Crystal  Theory  Momentum relaxation time of holes [fs]  Hole mobility from full matrix elements, along the best axis [cm²/(V s)]  Size of the Seebeck coefficient with 10¹⁸ holes per cm³, by that model [μV/K]  Holes' density-of-states mass on HSE06's bands [mₑ]  Weighted electron mobility, the mobility times the density-of-states mass to the power 3/2 [cm²/(V s)]  Weighted hole mobility, the mobility times the density-of-states mass to the power 3/2 [cm²/(V s)]
zincblende MgSe  PBEsol, with HSE06's band energies  13  17  540  2.15  30  54